Calculated properties

Within r²SCAN+rVV10, a random solid solution of CdS₀.₈₈₆Se₀.₁₁₄ (F4̄3m) is found to have an atomic volume of 25.4 Å^3/atom.
YSc₃GaN₅ (R3m) was studied in PBEsol, where its atomic volume equals 11.4 Å^3/atom.
Rb₂NaEuBr₆ (Fm3̄m) was studied in r²SCAN+rVV10, where its atomic volume equals 35.5 Å^3/atom.
Within optB88-vdW, PbZn7S7Se (P3m1) is found to have an atomic volume of 22.2 Å^3/atom.